PBEsol run on rhombohedral Al1 O6 Sc1 Y2 (space group R-3, no. 148), -1.6% uniaxial strain along [0001] (remark: without LO-TO splitting) finished: highest zone-center phonon frequency = 724 cm-1